According to PET-OMAD-S (machine-learned potential), Y2Sc2InN5 (No. 71) has a unit-cell volume of 254.6 Å³ and a number of atoms in the cell of 20.
According to HSE12s, NbIr (No. 123) has a unit-cell volume of 31.03 Å³, a number of atoms in the cell of 2 and a volume per atom of 15.51 Å³.